Computed values

With PET-OMat-S (machine-learned potential), we obtain for Sr$_2$CoPd$_3$Ge$_4$ (space group No. 115) a unit-cell volume (10 atoms) of 197.2 Å³ and a volume per atom of 19.72 Å³.
Calculations on CrSiO3 (space group Pmma, No. 51) with r2SCAN+U yield a unit-cell volume (Z = 2) of 124.0 Å³ and a volume per atom of 12.40 Å³.
With GGA-PBEsol, we obtain for NbTi$_2$Mo (space group No. 225) a unit cell volume (16 atoms) of 255.9 Å³.
Calculations on Al2PAs (space group Cm) with r²SCAN yield a volume of the conventional unit cell of 519.2 Å³ and a number of formula units Z of 6.
Calculations on Fe$_2$In (space group No. 164) with r²SCAN yield a unit cell volume of 44.13 Å³ and a number of atoms in the cell of 3.
Calculations on MgAl2Se4 (space group I-42m) with r2SCAN+D3(BJ)-ATM yield a conventional cell volume (14 atoms) of 348.0 Å³ and a volume per atom of 24.86 Å³.
Calculations on VCr3O6 (space group R3) with PBE+U yield a volume of the unit cell (hexagonal axes) of 311.4 Å³ and a number of formula units Z of 3.
Calculations on Sr$_4$PBr$_5$ (space group No. 12) with r2SCAN+rVV10 yield a unit cell volume (20 atoms) of 695.4 Å³ and a volume per atom of 34.77 Å³.
Calculations on B2 RbBr with GGA-PBEsol yield a conventional cell volume (2 atoms) of 67.75 Å³.
With LDA, we obtain for CsNaF2 (space group P4/mmm) a volume of the conventional unit cell (4 atoms) of 80.65 Å³ and a volume per atom of 20.16 Å³.
Calculations on HfZrN (space group No. 31) with PET-OMAD-S (machine-learned potential) yield a cell volume (Z = 2) of 91.69 Å³ and a volume per atom of 15.28 Å³.
With HSE06+D3, we obtain for Be$_2$PoTe (space group No. 115) a unit cell volume of 89.44 Å³ and a number of formula units Z of 1.
With PET-MAD-S 1.6+D3(BJ) (machine-learned potential), we obtain for Ba$_3$WO$_6$ (space group No. 148) a unit-cell volume (hexagonal axes, 60 atoms) of 1094 Å³.
Calculations on Sr$_2$GaTaO$_6$ (space group No. 12) with OFR2 yield a unit cell volume of 244.6 Å³ and a number of formula units Z of 2.
With HSE06+D3, we obtain for CdI2-type NiO$_2$ a conventional cell volume of 30.29 Å³, a number of formula units Z of 1 and a volume per atom of 10.10 Å³.
Calculations on Li$_3$CeSb$_2$ (space group No. 164) with r²SCAN yield a unit cell volume (6 atoms) of 137.0 Å³.
Calculations on Cs$_2$Mg$_2$SbBi (space group No. 99) with vdW-DF yield a conventional cell volume of 240.2 Å³ and a number of formula units Z of 1.
Calculations on La$_{17}$GdCu$_6$O$_{36}$ (space group No. 12) with r2SCAN+U yield a conventional cell volume of 1774 Å³, a number of atoms in the cell of 120 and a volume per atom of 14.78 Å³.
With r²SCAN, we obtain for Ti$_2$Rh$_4$Ni$_2$B (space group No. 139) a unit-cell volume (18 atoms) of 226.9 Å³.
Calculations on SrGeF$_6$ (space group No. 148) with SevenNet-0 (machine-learned potential) yield a conventional cell volume (hexagonal axes, Z = 3) of 416.2 Å³.
With optB86b-vdW, we obtain for Nb4Hg (space group I4/mmm) a unit cell volume of 182.8 Å³ and a number of formula units Z of 2.
With r2SCANh, we obtain for ScAlP$_2$ (space group No. 122) a unit cell volume of 370.1 Å³ and a number of formula units Z of 4.
With PET-OMAD-S+D3(BJ) (machine-learned potential), we obtain for wurtzite MgTe (space group No. 186) a unit cell volume of 128.2 Å³ and a number of atoms in the cell of 4.
Calculations on CuRu$_2$OI$_6$ (space group No. 8) with r2SCAN+rVV10 yield a unit-cell volume of 597.4 Å³ and a number of formula units Z of 2.
Calculations on Ir$_2$PdGa (space group No. 123) with LDA yield a volume of the unit cell of 55.48 Å³ and a number of atoms in the cell of 4.
Calculations on Ba$_3$Ni$_2$Sn$_7$ (space group No. 65) with r²SCAN yield a unit cell volume of 662.2 Å³ and a number of atoms in the cell of 24.
Calculations on Pt$_2$Ni$_3$Sn$_4$ (space group No. 156) with PET-OMat-S (machine-learned potential) yield a cell volume V of 161.5 Å³ and a number of atoms in the cell of 9.
Calculations on Cs4Ba2Cl4IBr3 (space group Amm2) with r²SCAN yield a volume of the conventional unit cell of 1322 Å³, a number of atoms in the cell of 28 and a volume per atom of 47.21 Å³.
With WC, we obtain for Ba2SeH2 (space group I4/mmm) a unit-cell volume of 233.8 Å³, a number of atoms in the cell of 10 and a volume per atom of 23.38 Å³.
With r2SCAN+rVV10, we obtain for Ru$_2$P$_2$S (space group No. 60) a cell volume of 300.8 Å³ and a number of formula units Z of 4.
Calculations on BeCd$_2$Te$_3$ (space group No. 36) with r²SCAN yield a unit cell volume of 729.0 Å³ and a number of atoms in the cell of 24.
With HSE06, we obtain for Ag2CuAsO4 (space group P1) a unit cell volume (Z = 1) of 112.8 Å³ and a volume per atom of 14.10 Å³.